DFT results

compound; symmetry; case; theory; remark; result
GaAs; -; N–Se complex (N_As–Se_As); DFT-r2SCAN; the host may rearrange around N_As–Se_As(-1); metastable E(0/-1) - E_VBM 1.05 eV
V4NiGaC2; P-6m2; -; DFT-r2SCAN; -; "elastic constant C11 373 GPa; elastic constant C12 125 GPa; elastic constant C13 133 GPa; elastic constant C33 352 GPa; elastic constant C44 106 GPa"
triclinic Hg₄InBr; P-1; -; DFT-r2SCAN; -; "spectral reflectance R(λ) at 450 nm 52 %; spectral reflectance R(λ) at 550 nm 50 %; spectral reflectance R(λ) at 633 nm 52 %; spectral reflectance R(λ) at 650 nm 53 %"
cubic Ni₂AgS₄; Fd-3m; -; TM; -; calculated electronic band gap 0.00 eV